Calculations on AlPt₄Si₃Y₂ (space group No. 115) with r²SCAN yield a ρλ figure of merit along the worst transport axis of 24.3 ×10⁻¹⁶ Ω m². With r²SCAN, we obtain for LaS₃Tm (space group No. 11) a K_0 of 80 GPa. Calculations on Nb2Rh9Pd (space group P4/mmm) with r²SCAN yield a CIE 1976 lightness of 86, a CIELAB a* of -1, a b* (CIELAB color) of 3 and a CIELAB chroma C* of 3. Calculations on GaMgS₄Y (space group No. 74) with r²SCAN shifted to the HSE06 gap yield a calculated absorption onset energy minus bandgap of 0.20 eV, an optical absorption edge at 10 μm⁻¹ (direct transitions only) of 3.60 eV, a coefficient of direct absorption for 589 nm light of 1.0 per μm and an ideal PCE at 0.5 μm absorber thickness (direct transitions only) of 20.7 %. Calculations on Mn₂NiSi (space group No. 119) with r²SCAN yield an intraband plasma frequency of 2.90 eV, an rms Fermi velocity ⟨v_F²⟩^(1/2) of 2.93 ×10⁵ m/s, a ρλ of 18.9 ×10⁻¹⁶ Ω m², a lowest free-carrier plasma energy of 2.72 eV, a largest intraband plasma frequency of 2.98 eV and a ρλ product along the best axis of 17.7 ×10⁻¹⁶ Ω m². Calculations on S on Tl's site in Tl2SiS3 (space group P-1) (site 2i at 0.06 0.11 0.17) with r²SCAN+rVV10 with HSE06 band edges yield a transition level ε(-1/+1) measured from the VBM of 0.94 eV and a transition level ε(-1/+1) measured down from the CBM of 1.70 eV. Calculations on B₄Rh₅Sr₂ (space group No. 69) with r²SCAN yield a Δ_SC of 0.95 meV, a spread in the pairing gap Δ of 100 %, a London magnetic penetration depth of 76 nm, a superconducting coherence length of 50 nm, a phonon-enhanced Sommerfeld coefficient of 19 mJ/(K² mol of formula units) and a sum of the spin-up and spin-down DOS at the Fermi energy of 0.43 per eV per atom. Calculations on C₁₃H₁₃BrO₄S (space group No. 2) with HSE yield a calculated energy gap of 4.39 eV. With r²SCAN+rVV10, we obtain for a-Si₀.₅₁Li₀.₃₃B₀.₁₆O₁.₄₂ (remark: a learned potential made the glass) a mean Born charge of B of 2.22 e, a mean Born charge of Li of 1.05 e, a mean Born charge of O of -1.60 e and a mean Born charge of Si of 3.13 e. Calculations on CuInSe₄Sn (space group No. 82) with r²SCAN with spin–orbit coupling yield a split-off energy Δ_so of 0.18 eV, a valence-band spin-splitting energy of 0.00 meV, a spin-splitting parameter α of the valence band of 0.07 eV Å, a conduction-electron spin splitting of 0.00 meV and a spin-splitting parameter α of the conduction band of 0.17 eV Å. With HSE, we obtain for C₁₆H₁₂CoO₆ (space group No. 14) a calculated minimum direct band gap of 3.26 eV. With r²SCAN+rVV10, we obtain for Br₄Rb₂Se (space group No. 139) an electron effective mass for density of states calculations of 3.1 m0, a conduction-band effective DOS at 300 K of 1.4e+20 per cm³, an energy separation between the two lowest conduction bands of 0.79 eV, an effective mass of a hole (m*_h) of 7.7 m0, a m*_DOS,h of 11 m0 and a hole effective density of states (Nv) at 300 K of 8.9e+20 per cm³. Calculations on ordered Ga₀.₅Al₂.₅N₂P (space group No. 156) with PET-MAD-S 1.6 (machine-learned potential) yield a lowest optical-branch frequency at the BZ center (negative for an imaginary mode) of 71.67 cm-1. With r²SCAN+rVV10 with HSE06 band edges, we obtain for a substitutional Cl impurity at the Se site in 3R-GaSe (site 3a at 0 0 0.48, in the growth that favours it most) a defect formation energy of the +1 charge state for E_F at the valence band edge of 0.26 eV, a defect formation energy of the 0 charge state for E_F at the valence band edge of 1.56 eV, a defect formation energy of the -1 charge state for E_F at the valence band edge of 2.53 eV, a defect formation energy of the -2 charge state for E_F at the valence band edge of 4.71 eV and a defect formation energy of the -3 charge state for E_F at the valence band edge of 6.35 eV. With HSE, we obtain for a N–Be defect pair (N_P–Be_In) in zinc-blende InP (space group No. 216) (remark: shallow levels aren't counted) a highest thermodynamically stable charge state of 2 e and a most negative stable charge state of -1 e. With vdW-DF-cx, we obtain for LaN₂SeTa (space group No. 99) a mean atomic volume of 18.6 Å^3/atom.